Simulation summary

We ran DFT-HSE06 on Be2TeSe [Pna2_1] and found that its unit cell volume (16 atoms) is 313.4 Å³. We ran PET-OMAD-S (machine-learned potential) on TaSi3C4 [P3m1] and found that its unit cell volume (Z = 2) is 180.5 Å³. When WNi6Zn [P4/mmm] is calculated with DFT (LDA), the unit cell volume (Z = 1) is 87.16 Å³. When LaYRu2Ge2Si4 [Amm2] is calculated with GAM, the unit cell volume is 345.2 Å³, the number of formula units Z is 2 and the volume per atom is 17.26 Å³. We ran DFT-r2SCAN on CuGa3P2S2 [P-4m2] and found that its unit cell volume is 155.5 Å³ and its number of atoms in the cell is 8. We ran MACE-MPA-0 (machine-learned potential) on LaPdCuGa [R3m] and found that its unit cell volume (hexagonal axes, Z = 3) is 247.4 Å³. When BaZnO2 [Pnma] is calculated with DFT-HSE06, the unit cell volume is 262.7 Å³, the number of formula units Z is 4 and the volume per atom is 16.42 Å³. When Hf4ZrS4Se6 [Cm] is calculated with r2SCAN+D3(BJ), the unit cell volume is 727.2 Å³, the number of atoms in the cell is 30 and the volume per atom is 24.24 Å³. When Co4Al5Si [C2/m] is calculated with PET-OMat-S (machine-learned potential), the unit cell volume is 266.3 Å³ and the number of atoms in the cell is 20. We ran DFT-r2SCAN on CsBaI3 [Pnma] and found that its unit cell volume is 1016 Å³ and its number of atoms in the cell is 20. We ran GFN1-xTB (tight binding) on fluorite-type nickel disilicide and found that its unit cell volume (Z = 4) is 179.6 Å³. When Ti4Ni3P8 [P-4m2] is calculated with PET-OMat-S (machine-learned potential), the unit cell volume is 203.3 Å³, the number of atoms in the cell is 15 and the volume per atom is 13.55 Å³.